Compound  Symmetry  Method  Result
NH4N2SO2F5  P21/m  r2SCAN+rVV10  electron effective mass me* along the a direction 2.2 m₀; me* along b 3.2 m₀; out-of-plane (⊥ ab) electron effective mass m* 26 m₀
C8H10Br3NO8Pb  P-1  r2SCAN+rVV10  effective mass mn* for electrons 12° away from [1−10] 0.83 m₀; effective mass mn* for electrons 7° away from [101] 4.2 m₀; effective mass mn* for electrons 13° away from [11−1] 17 m₀